Computed values

## VIr in P2₁/m, monoclinic
PBEsol results
average V-site bond length (12 nearest neighbors): 2.672 angstrom